First-principles data

Q: What does r2SCAN+rVV10 give for KAgNpBr6 (P-31c, No. 163)?
A: The effective density of states at the valence band edge at room temperature is 4.4e+20 cm⁻³, the valence-band separation E_v1 − E_v2 within the VBM spin channel is 0.00 eV and the magnitude of the VBM offset between spin channels is 0.14 eV.